Calculated properties

HSE06 hybrid DFT predicts that ScTiS3 (space group C2/m) has a computed min. direct gap of 1.16 eV.